Calculations on VFe14Ge (Cmmm) with r2SCAN meta-GGA yield a net moment of 33.85 μB per formula unit.